Calculated properties

Lu2ThS4 (P2/m) | PBEsol, quasi-harmonic to first order, at constant pressure | isobaric heat capacity Cp at 300 K (PBEsol) 163.8 J/(mol K)
KBa2SbO (P4/mmm, No. 123) | PBEsol, quasi-harmonic to first order, at constant pressure | isobaric heat capacity Cp at 300 K (PBEsol) 124.5 J/(mol K)